Simulation summary

crystal, space group, functional, resistivity times mean free path along worst axis [×10⁻¹⁶ Ω m²]
ScZr14Ta, Amm2, r2SCAN, 42.3
ZrCuAl2, R-3m, r2SCAN, 34.0
Mg6AuBi2, P-62m, r2SCAN, 66.5
Y6Ag5, Immm, r2SCAN, 33.9